Calculated properties

NaTeO2F (Pnma) by DFT-r2SCAN -> volume of the unit cell (20 atoms) 295.6 Å³